First-principles data

r2SCAN with HSE06 band edges gives Li on Zn's site in MgCd2ZnO4 in Imma (remark: further charges may be stable) a number of unpaired electrons in the 0 charge state of 1 and a number of unpaired electrons in the -1 charge state of 0.00.

r2SCAN with HSE06 band edges predicts that a substitutional cerium impurity at the calcium site (CeCa) in SrCaSn in Pnma, orthorhombic (remark: further charges may be stable) has a number of unpaired electrons in the +1 charge state of 1.

r2SCAN with HSE06 band edges predicts that a substitutional iron impurity at the gallium site (FeGa) in ordered Ga<sub>0.25</sub>Al<sub>0.75</sub>N in Cm, monoclinic has a number of unpaired electrons in the +2 charge state of 3, a number of unpaired electrons in the +1 charge state of 4, a number of unpaired electrons in the 0 charge state of 5 and a number of unpaired electrons in the -1 charge state of 4.

r2SCAN with HSE06 band edges gives interstitial zinc (Zn<sub>i</sub>) in spinel zinc rhodium oxide a number of unpaired electrons in the +2 charge state of 0.00, a number of unpaired electrons in the -1 charge state of 1 and a number of unpaired electrons in the -2 charge state of 0.00.

r2SCAN+rVV10 with HSE06 band edges gives a substitutional lithium impurity at the beryllium site (LiBe) in Cd<sub>3</sub>BeTe<sub>4</sub> in I-42m, tetragonal a number of unpaired electrons in the 0 charge state of 1 and a number of unpaired electrons in the -1 charge state of 0.00.

r2SCAN with HSE06 band edges gives a substitutional magnesium impurity at the scandium site (MgSc) in scandium tungstate (Sc<sub>2</sub>W<sub>3</sub>O<sub>12</sub>) in Pbcn, orthorhombic a number of unpaired electrons in the +1 charge state of 0.00, a number of unpaired electrons in the 0 charge state of 1 and a number of unpaired electrons in the -1 charge state of 0.00.

r2SCAN with HSE06 band edges gives K on Zr's site in ZrO2 in Pca21 a number of unpaired electrons in the +3 charge state of 0.00, a number of unpaired electrons in the +1 charge state of 0.00, a number of unpaired electrons in the 0 charge state of 1, a number of unpaired electrons in the -1 charge state of 0.00, a number of unpaired electrons in the -2 charge state of 1 and a number of unpaired electrons in the -3 charge state of 0.00.

r2SCAN with HSE06 band edges gives a substitutional niobium impurity at the tungsten site (Nb<sub>W</sub>) in V<sub>2</sub>WO<sub>8</sub> in Cm, monoclinic a number of unpaired electrons in the +2 charge state of 1, a number of unpaired electrons in the +1 charge state of 0.00 and a number of unpaired electrons in the -1 charge state of 0.00.

r2SCAN with HSE06 band edges gives a substitutional chromium impurity at the titanium site (CrTi) in titanium dioxide-II in Pbcn, orthorhombic a number of unpaired electrons in the +2 charge state of 0.00, a number of unpaired electrons in the +1 charge state of 1, a number of unpaired electrons in the 0 charge state of 2 and a number of unpaired electrons in the -1 charge state of 3.

r2SCAN with HSE06 band edges gives interstitial fluorine (F<sub>i</sub>) in CaZnF<sub>4</sub> in I4<sub>1</sub>/a, tetragonal (remark: further charges may be stable) a number of unpaired electrons in the 0 charge state of 1 and a number of unpaired electrons in the -1 charge state of 0.00.

r2SCAN with HSE06 band edges gives a substitutional cobalt impurity at the lutetium site (CoLu) in LuBi<sub>3</sub>O<sub>6</sub> in R-3, rhombohedral (at (0, 0, 0), Wyckoff 3a) (remark: further charges may be stable; Its formation energy is below zero at every Fermi level, so either the crystal takes up this defect in bulk, or a competing phase that would limit it isn't listed) a number of unpaired electrons in the +2 charge state of 2, a number of unpaired electrons in the +1 charge state of 1, a number of unpaired electrons in the 0 charge state of 0.00, a number of unpaired electrons in the -1 charge state of 3 and a number of unpaired electrons in the -2 charge state of 2.

r2SCAN+rVV10 with HSE06 band edges gives antisite sulfur on the zinc sublattice (SZn) in ordered ZnTe<sub>0.8</sub>S<sub>0.2</sub> in Imm2, orthorhombic (at (0, 0, 0), Wyckoff 2a) (remark: further charges may be stable) a number of unpaired electrons in the 0 charge state of 0.00, a number of unpaired electrons in the -1 charge state of 1 and a number of unpaired electrons in the -2 charge state of 0.00.

r2SCAN with HSE06 band edges gives a substitutional fluorine impurity at the oxygen site (FO) in tetragonal arsenic pentoxide (at (0.44, 0.44, 0), Wyckoff 4a) (remark: further charges may be stable) a number of unpaired electrons in the +1 charge state of 0.00 and a number of unpaired electrons in the 0 charge state of 1.

r2SCAN with HSE06 band edges predicts that a substitutional silicon impurity at the aluminum site (SiAl) in BaAl<sub>2</sub>(P<sub>2</sub>O<sub>7</sub>)<sub>2</sub> in P-1, triclinic has a number of unpaired electrons in the +1 charge state of 0.00, a number of unpaired electrons in the 0 charge state of 1 and a number of unpaired electrons in the -1 charge state of 0.00.

r2SCAN with HSE06 band edges predicts that O substituting for F (O_{F}) in TmNa2RbF6 in R3 (Wyckoff position 9b at (0.01, 0.34, 0.13)) has a number of unpaired electrons in the +2 charge state of 1, a number of unpaired electrons in the +1 charge state of 0.00, a number of unpaired electrons in the 0 charge state of 1 and a number of unpaired electrons in the -1 charge state of 0.00.

r2SCAN+rVV10 with HSE06 band edges predicts that Se on In's site in In2Te2Se in Cc (site 4a at 0.05 0.26 0.51) has a number of unpaired electrons in the +2 charge state of 1, a number of unpaired electrons in the +1 charge state of 0.00, a number of unpaired electrons in the 0 charge state of 1 and a number of unpaired electrons in the -1 charge state of 0.00.